KY3F10 [Fm-3m], Mg_Y by r2SCAN with HSE06 band edges -> zero phonon line (electron capture at charge 0) 6.02 eV, relaxation energy (electron capture at charge 0) 2.80 eV, mean phonon energy (electron capture at charge 0) 54 meV, lower bound on the Huang Rhys factor (electron capture at charge 0) 52.0, classical barrier to nonradiative capture (electron capture at charge 0) 0.92 eV, emission peak if radiative (electron capture at charge 0) 3.22 eV
Sr2RhTaO6 [I4/m], F on O's site, site 8h at 0.22 0.29 0 by r2SCAN with HSE06 band edges (remark: further charges may be stable) -> zero phonon line (hole capture at charge 0) 2.25 eV, relaxation energy (hole capture at charge 0) 0.79 eV, mean phonon energy (hole capture at charge 0) 71 meV, lower bound on the Huang Rhys factor (hole capture at charge 0) 11.2, classical barrier to nonradiative capture (hole capture at charge 0) 0.68 eV, emission peak if radiative (hole capture at charge 0) 1.46 eV
monoclinic AlNbO4 [C2/m], Mg on Al's site by r2SCAN with HSE06 band edges -> zero phonon line (electron capture at charge 0) 4.09 eV, relaxation energy (electron capture at charge 0) 1.25 eV, mean phonon energy (electron capture at charge 0) 72 meV, lower bound on the Huang Rhys factor (electron capture at charge 0) 17.3, classical barrier to nonradiative capture (electron capture at charge 0) 1.60 eV, emission peak if radiative (electron capture at charge 0) 2.83 eV
Ba2SiSe4 [P21/m], N on Se's site, site 4f at 0.01 0.51 0.28 by r2SCAN+rVV10 with HSE06 band edges (remark: further charges may be stable) -> zero phonon line (electron capture at charge 0) 2.35 eV, relaxation energy (electron capture at charge 0) 0.79 eV, mean phonon energy (electron capture at charge 0) 33 meV, lower bound on the Huang Rhys factor (electron capture at charge 0) 23.5, classical barrier to nonradiative capture (electron capture at charge 0) 0.78 eV, emission peak if radiative (electron capture at charge 0) 1.56 eV
ferroelectric orthorhombic HfO2, S_O, at (0.13, 0.43, 0.36), Wyckoff 4a by r2SCAN with HSE06 band edges (remark: further charges may be stable) -> zero phonon line (electron capture at charge +2) 3.99 eV, relaxation energy (electron capture at charge +2) 2.84 eV, mean phonon energy (electron capture at charge +2) 47 meV, lower bound on the Huang Rhys factor (electron capture at charge +2) 60.8, classical barrier to nonradiative capture (electron capture at charge +2) 0.12 eV, emission peak if radiative (electron capture at charge +2) 1.15 eV
MgBeO2 [Pna21], V_Mg by r2SCAN with HSE06 band edges -> zero phonon line (electron capture at charge -1) 3.57 eV, relaxation energy (electron capture at charge -1) 1.28 eV, mean phonon energy (electron capture at charge -1) 93 meV, lower bound on the Huang Rhys factor (electron capture at charge -1) 13.8, classical barrier to nonradiative capture (electron capture at charge -1) 1.02 eV, emission peak if radiative (electron capture at charge -1) 2.29 eV
AlTaO4 [I41md], N on O's site, site 8b at 0 0.19 0.76 by r2SCAN with HSE06 band edges (remark: further charges may be stable) -> zero phonon line (electron capture at charge 0) 2.65 eV
ZnInGaO4 [R3m], V_Zn by HSE06 (remark: further charges may be stable) -> zero phonon line (electron capture at charge -1) 1.52 eV, relaxation energy (electron capture at charge -1) 1.14 eV, mean phonon energy (electron capture at charge -1) 48 meV, lower bound on the Huang Rhys factor (electron capture at charge -1) 23.9, classical barrier to nonradiative capture (electron capture at charge -1) 0.03 eV
GaNbO4 [C2/m], H_i by r2SCAN with HSE06 band edges (remark: further charges may be stable) -> zero phonon line (hole capture at charge -1) 4.19 eV, relaxation energy (hole capture at charge -1) 2.75 eV, emission peak if radiative (hole capture at charge -1) 1.44 eV, emission width at 300 K (hole capture at charge -1) 1.01 eV
tetragonal LaVO4 [I41/amd], Cl_O by r2SCAN with HSE06 band edges -> zero phonon line (hole capture at charge 0) 3.14 eV, relaxation energy (hole capture at charge 0) 0.98 eV, mean phonon energy (hole capture at charge 0) 79 meV, emission peak if radiative (hole capture at charge 0) 2.16 eV, emission width at 300 K (hole capture at charge 0) 0.69 eV
NaPbB5O9 [P21/c], Pb_Na by r2SCAN with HSE06 band edges (remark: further charges may be stable) -> zero phonon line (hole capture at charge 0) 4.54 eV, relaxation energy (hole capture at charge 0) 1.23 eV, mean phonon energy (hole capture at charge 0) 60 meV, classical barrier to nonradiative capture (hole capture at charge 0) 2.22 eV, emission peak if radiative (hole capture at charge 0) 3.31 eV, emission width at 300 K (hole capture at charge 0) 0.71 eV
Li4WO5 [P-1], S_O, Wyckoff site 2i, x = 0.17, y = 0.81, z = 0.57 by r2SCAN with HSE06 band edges (remark: further charges may be stable) -> zero phonon line (electron capture at charge +1) 3.39 eV, relaxation energy (electron capture at charge +1) 1.08 eV, mean phonon energy (electron capture at charge +1) 62 meV, lower bound on the Huang Rhys factor (electron capture at charge +1) 17.4, classical barrier to nonradiative capture (electron capture at charge +1) 1.23 eV, emission peak if radiative (electron capture at charge +1) 2.31 eV
wurtzite InP [P63mc], P_i by r2SCAN+rVV10 with HSE06 band edges (remark: further charges may be stable) -> zero phonon line (electron capture at charge +1) 0.81 eV, relaxation energy (electron capture at charge +1) 1.17 eV, mean phonon energy (electron capture at charge +1) 9 meV, lower bound on the Huang Rhys factor (electron capture at charge +1) 125.9, classical barrier to nonradiative capture (electron capture at charge +1) 0.03 eV
CaTi2O5 [Pbam], Ti_Ca by r2SCAN with HSE06 band edges (remark: further charges may be stable) -> zero phonon line (electron capture at charge +3) 3.19 eV, relaxation energy (electron capture at charge +3) 1.31 eV, mean phonon energy (electron capture at charge +3) 59 meV, lower bound on the Huang Rhys factor (electron capture at charge +3) 22.1, classical barrier to nonradiative capture (electron capture at charge +3) 0.68 eV, emission peak if radiative (electron capture at charge +3) 1.88 eV
AgCd2AlTe4 [I-42m], Al vacancy by r2SCAN+rVV10 with HSE06 band edges -> zero phonon line (electron capture at charge 0) 1.14 eV, relaxation energy (electron capture at charge 0) 1.10 eV, mean phonon energy (electron capture at charge 0) 12 meV, lower bound on the Huang Rhys factor (electron capture at charge 0) 91.7, classical barrier to nonradiative capture (electron capture at charge 0) 0.00 eV
InSiTe3 [P-31m], V_Te by r2SCAN+rVV10 with HSE06 band edges -> zero phonon line (electron capture at charge +1) 0.69 eV, relaxation energy (electron capture at charge +1) 0.46 eV, mean phonon energy (electron capture at charge +1) 21 meV, lower bound on the Huang Rhys factor (electron capture at charge +1) 22.0, classical barrier to nonradiative capture (electron capture at charge +1) 0.03 eV
InNbO4 [P2/c], W_Nb by HSE06 -> zero phonon line (hole capture at charge 0) 3.90 eV, relaxation energy (hole capture at charge 0) 0.87 eV, mean phonon energy (hole capture at charge 0) 89 meV, lower bound on the Huang Rhys factor (hole capture at charge 0) 9.8, classical barrier to nonradiative capture (hole capture at charge 0) 2.63 eV, emission peak if radiative (hole capture at charge 0) 3.03 eV
Mg2(SeO3)F2 [Pnma], N_O, on the 4c site with fractional coordinates (0.16, 0.25, 0.1) by r2SCAN with HSE06 band edges -> zero phonon line (electron capture at charge 0) 3.81 eV, relaxation energy (electron capture at charge 0) 1.00 eV, mean phonon energy (electron capture at charge 0) 68 meV, lower bound on the Huang Rhys factor (electron capture at charge 0) 14.6, classical barrier to nonradiative capture (electron capture at charge 0) 1.98 eV, emission peak if radiative (electron capture at charge 0) 2.81 eV
LiCaYBr6 [P-31c], Zr_Y by r2SCAN+rVV10 with HSE06 band edges -> zero phonon line (hole capture at charge 0) 3.03 eV, relaxation energy (hole capture at charge 0) 0.66 eV, mean phonon energy (hole capture at charge 0) 26 meV, lower bound on the Huang Rhys factor (hole capture at charge 0) 25.6, classical barrier to nonradiative capture (hole capture at charge 0) 2.14 eV, emission peak if radiative (hole capture at charge 0) 2.38 eV
KBi4F13 [I-4], O_F, on the 2c site with fractional coordinates (0, 0.5, 0.25) by r2SCAN with HSE06 band edges (remark: further charges may be stable) -> zero phonon line (electron capture at charge 0) 5.21 eV, relaxation energy (electron capture at charge 0) 1.56 eV, mean phonon energy (electron capture at charge 0) 33 meV, lower bound on the Huang Rhys factor (electron capture at charge 0) 46.7, classical barrier to nonradiative capture (electron capture at charge 0) 2.15 eV, emission peak if radiative (electron capture at charge 0) 3.66 eV
MgHf2O5 [Cmcm], O_i by r2SCAN with HSE06 band edges -> zero phonon line (electron capture at charge 0) 3.36 eV, classical barrier to nonradiative capture (electron capture at charge 0) 0.00 eV
GeAsSe [Pnna], F_Se by HSE06 -> zero phonon line (hole capture at charge 0) 1.29 eV, relaxation energy (hole capture at charge 0) 0.69 eV, mean phonon energy (hole capture at charge 0) 14 meV, lower bound on the Huang Rhys factor (hole capture at charge 0) 48.7, classical barrier to nonradiative capture (hole capture at charge 0) 0.13 eV, emission peak if radiative (hole capture at charge 0) 0.60 eV
LaSeF [P63/mmc], Ni_La by r2SCAN with HSE06 band edges -> zero phonon line (hole capture at charge -2) 2.02 eV, mean phonon energy (hole capture at charge -2) 20 meV
Sm2CoScO6 [P21/c], Co_Sc by r2SCAN with HSE06 band edges -> zero phonon line (hole capture at charge -2) 3.60 eV, relaxation energy (hole capture at charge -2) 0.32 eV, mean phonon energy (hole capture at charge -2) 53 meV, lower bound on the Huang Rhys factor (hole capture at charge -2) 6.1, classical barrier to nonradiative capture (hole capture at charge -2) 8.34 eV, emission peak if radiative (hole capture at charge -2) 3.28 eV
SrYF5 [C2/c], La_Sr by r2SCAN with HSE06 band edges -> zero phonon line (hole capture at charge 0) 8.26 eV, relaxation energy (hole capture at charge 0) 1.81 eV, mean phonon energy (hole capture at charge 0) 39 meV, lower bound on the Huang Rhys factor (hole capture at charge 0) 46.1, classical barrier to nonradiative capture (hole capture at charge 0) 5.74 eV, emission peak if radiative (hole capture at charge 0) 6.45 eV
2H-SnS2 [P-3m1], Sn_S by r2SCAN+rVV10 with HSE06 band edges (remark: further charges may be stable) -> zero phonon line (hole capture at charge +2) 1.43 eV, relaxation energy (hole capture at charge +2) 0.53 eV, mean phonon energy (hole capture at charge +2) 24 meV, lower bound on the Huang Rhys factor (hole capture at charge +2) 22.1, classical barrier to nonradiative capture (hole capture at charge +2) 0.38 eV, emission peak if radiative (hole capture at charge +2) 0.89 eV
Sr5Ga6O14 [P21/c], Co_Ga, 4e (0.1, 0.73, 0.74) by r2SCAN with HSE06 band edges -> zero phonon line (electron capture at charge +1) 3.10 eV, relaxation energy (electron capture at charge +1) 1.03 eV, mean phonon energy (electron capture at charge +1) 68 meV, lower bound on the Huang Rhys factor (electron capture at charge +1) 15.2, emission peak if radiative (electron capture at charge +1) 2.06 eV
tetragonal TiMg2O4, Sm on the Mg site, crystallographic site 4c, frac. coords. [0.25, 0.25, 0.38] by r2SCAN with HSE06 band edges (remark: further charges may be stable) -> zero phonon line (hole capture at charge 0) 4.21 eV, relaxation energy (hole capture at charge 0) 0.97 eV, mean phonon energy (hole capture at charge 0) 74 meV, lower bound on the Huang Rhys factor (hole capture at charge 0) 13.2, classical barrier to nonradiative capture (hole capture at charge 0) 2.70 eV, emission peak if radiative (hole capture at charge 0) 3.24 eV
Dy2O3 [Ia-3], B on Dy's site, site 8a at 0 0 0 by r2SCAN with HSE06 band edges -> zero phonon line (electron capture at charge +1) 4.16 eV, relaxation energy (electron capture at charge +1) 1.10 eV, mean phonon energy (electron capture at charge +1) 45 meV, lower bound on the Huang Rhys factor (electron capture at charge +1) 24.4, classical barrier to nonradiative capture (electron capture at charge +1) 2.13 eV, emission peak if radiative (electron capture at charge +1) 3.06 eV
Ga7Se10 [R32], H_i by r2SCAN+rVV10 with HSE06 band edges -> zero phonon line (hole capture at charge -1) 1.68 eV, relaxation energy (hole capture at charge -1) 0.94 eV, emission peak if radiative (hole capture at charge -1) 0.75 eV, emission width at 300 K (hole capture at charge -1) 0.57 eV
Dy4Te3S4 [C2/m], V_S, 4g (0, 0.28, 0) by r2SCAN+rVV10 with HSE06 band edges (remark: further charges may be stable) -> zero phonon line (hole capture at charge +1) 1.33 eV, relaxation energy (hole capture at charge +1) 0.73 eV, mean phonon energy (hole capture at charge +1) 13 meV, lower bound on the Huang Rhys factor (hole capture at charge +1) 58.6, classical barrier to nonradiative capture (hole capture at charge +1) 0.12 eV, emission peak if radiative (hole capture at charge +1) 0.59 eV
double perovskite Ca3WO6, V_O, 4e (0.17, 0.18, 0.45) by r2SCAN with HSE06 band edges (remark: further charges may be stable) -> zero phonon line (hole capture at charge +1) 3.78 eV, mean phonon energy (hole capture at charge +1) 47 meV